V2O9P2 (Pnma, #62) was studied in r²SCAN+U, where its energy of formation equals -2.42 eV per atom.
Within GGA-PBEsol, Zr2CB (Pmma, #51) is found to have an energy of formation of -0.61 eV per atom.
Within SCAN, ZrSnTi2S8 (P3m1, #156) (remark: doubtful: it includes the strain energy of another functional's geometry) is found to have an energy of formation of -1.30 eV per atom.
Within r2SCAN meta-GGA, Fe4Ba4O11 (I4/mmm, #139) is found to have an energy of formation of -2.28 eV per atom.